Simulation summary

Crystal, Space group, Functional, Result
ordered BeTe0.5S0.5, "I-42d, #122", r²SCAN, electron density of states mass 0.55 m_e; effective density of conduction states at 300 K 1e+19 per cm³; distance to the next conduction band 0.00 eV; hole mass 0.83 m_e; hole density of states mass 0.85 m_e; effective density of valence states at 300 K 2e+19 per cm³
PdC10N2H8Br2Cl2, "P-1, #2", r2SCAN+rVV10, electron density of states mass 17 m_e; effective density of conduction states at 300 K 1.8e+21 per cm³; distance to the next conduction band 0.21 eV; hole density of states mass 22 m_e; effective density of valence states at 300 K 2.6e+21 per cm³; distance to the next valence band 0.11 eV
F6 Na1 Os1, "Fm-3m, #225", r²SCAN, electron density of states mass 12 m_e; effective density of conduction states at 300 K 1e+21 per cm³; distance to the next conduction band of its spin 0.00 eV; hole mass 8.7 m_e; hole density of states mass 8.8 m_e; effective density of valence states at 300 K 6.5e+20 per cm³
F6 Pd1 Rh1, "R-3, #148", r²SCAN, electron density of states mass 14 m_e; effective density of conduction states at 300 K 1.4e+21 per cm³; distance to the next conduction band of its spin 0.52 eV; hole mass 4.0 m_e; hole density of states mass 4.5 m_e; effective density of valence states at 300 K 2.4e+20 per cm³
B4 Bi1 H3 O9, "P-1, #2", r2SCAN+rVV10, electron density of states mass 1.5 m_e; effective density of conduction states at 300 K 4.5e+19 per cm³; distance to the next conduction band 0.21 eV; hole mass 3.8 m_e; hole density of states mass 5.7 m_e; effective density of valence states at 300 K 3.4e+20 per cm³
O7 P2 Re1, "P21, #4", r²SCAN, electron density of states mass 4.6 m_e; effective density of conduction states at 300 K 2.5e+20 per cm³; distance to the next conduction band of its spin 0.03 eV; hole mass 8.7 m_e; hole density of states mass 7.8 m_e; effective density of valence states at 300 K 5.5e+20 per cm³
Cr4 Ni1 O8 Zn1, "Cm, #8", r2SCAN+U, electron density of states mass 13 m_e; effective density of conduction states at 300 K 1.1e+21 per cm³; distance to the next conduction band of its spin 0.02 eV; hole mass 8.7 m_e; hole density of states mass 6.4 m_e; effective density of valence states at 300 K 4e+20 per cm³
Cl4 H2, "Cm, #8", r2SCAN+rVV10, electron density of states mass 4.7 m_e; effective density of conduction states at 300 K 2.5e+20 per cm³; distance to the next conduction band 3.22 eV; hole mass 3.7 m_e; hole density of states mass 8.4 m_e; effective density of valence states at 300 K 6.1e+20 per cm³